Compound; Space group; System; Method; Remark; Result
Au3In2 (In → Bi substitution at 3 of 8 In sites); -; -; DFT (r2SCAN); it fails the test of stability; "volume change on formation from the elements 1.12 %; formation energy -0.114 eV/atom; formation energy relative to competing phases 0.028 eV/atom"
Sr2AuSn; P4/mmm; -; DFT (r2SCAN); -; "energy above the convex hull 85 meV/atom; E_coh 3.29 eV atom⁻¹; N(EF) 0.46 per eV per atom; Sommerfeld parameter γ from the bare DOS at EF 4.28 mJ/(mol K²); ρ 6.66 g/cm³; spin-orbit-corrected formation energy per atom -0.712 eV atom⁻¹"
Al2O3–SiO2–CaO glass (38.9 mol% Al2O3, 31.9 mol% SiO2, 29.2 mol% CaO); -; -; r2SCAN+rVV10; a learned potential made the glass; "vibrational entropy S_vib at 300 K 1.82 k_B per atom; energy of zero-point motion 89.2 meV/atom"
tetragonal Fe3Co4Ge; P4/mmm; -; DFT (r2SCAN); -; "energy above the convex hull 6 meV/atom; E_coh 4.80 eV atom⁻¹; N(EF) 0.24 per eV per atom; Sommerfeld parameter γ from the bare DOS at EF 4.56 mJ/(mol K²); ρ 8.56 g/cm³"
C15 CaIr2; Fd-3m; -; DFT (r2SCAN); -; "energy above the convex hull 21 meV/atom; E_coh 5.97 eV atom⁻¹; N(EF) 0.61 per eV per atom; Sommerfeld parameter γ from the bare DOS at EF 4.32 mJ/(mol K²); ρ 13.21 g/cm³; spin-orbit-corrected formation energy per atom -0.534 eV atom⁻¹"
DyNi4Sn; Cmmm; -; PBEsol+DMFT; -; electronic specific-heat coefficient γ 15.576 mJ/(mol K²)
rhombohedral Ta5Mo2; R-3m; -; PBEsol+DMFT; -; electronic specific-heat coefficient γ 16.618 mJ/(mol K²)
GdZnAsO; P4/nmm; -; DFT (r2SCAN); -; "vibrational entropy at 50 K 14.8 J/(mol K); vibrational entropy at 100 K 44.4 J/(mol K); vibrational entropy at 200 K 93.2 J/(mol K); vibrational entropy at 298 K 127.6 J/(mol K); vibrational entropy at 600 K 193.2 J/(mol K); vibrational entropy at 1000 K 243.2 J/(mol K)"
(0001)-oriented rhombohedral V3C2 surface; R-3c; 6.8 Å thick; PBEsol+DMFT; -; electronic specific-heat coefficient γ 29.535 mJ/(mol K²)
orthorhombic Sr2Cu3O5; Cmmm; -; PBEsol+DMFT; -; electronic specific-heat coefficient γ 10.53 mJ/(mol K²)
orthorhombic InB4P4Sb; Imm2; -; DFT-PBEsol; -; "wavenumber of the lowest-lying optical phonon at the Brillouin zone centre (negative if imaginary) 61.69 cm^-1; mean coefficient of linear thermal expansion at T = 300 K 1.937 ×10⁻⁶ K⁻¹; Grüneisen parameter at 300 K 0.361; molar heat capacity at constant pressure and 300 K 180.7 J/(mol K); standard entropy at 298.15 K 186.6 J/(mol K)"
cubic TiRhPdIn; F-43m; -; DFT (r2SCAN); -; "energy above the convex hull 49 meV/atom; E_coh 4.81 eV atom⁻¹; N(EF) 0.82 per eV per atom; Sommerfeld parameter γ from the bare DOS at EF 7.72 mJ/(mol K²); ρ 9.66 g/cm³"